First-principles data

Calculations on InGa3S4 (P21/m) (temperature: 300) with DFT-HSE06 yield a κ_L along c at room temperature (HSE06, phonon BTE) of 2.48 W/(m·K).

With DFT-HSE06, we obtain for Al2Ge2O7 (No. 15) (temperature: 300) a κ_L along c at room temperature (HSE06, phonon BTE) of 12.38 W/(m·K).

With DFT-HSE06, we obtain for ordered Mg0.5Cd0.5O (No. 166) (temperature: 300) a κ_L along c at room temperature (HSE06, phonon BTE) of 7.42 W/(m·K).

Calculations on LuCuO2 (No. 166) (temperature: 300) with DFT-HSE06 yield a κ_L along c at room temperature (HSE06, phonon BTE) of 34.94 W/(m·K).

Calculations on BeB2O4 (No. 148) (temperature: 300) with DFT-HSE06 yield a κ_L along c at room temperature (HSE06, phonon BTE) of 132.98 W/(m·K).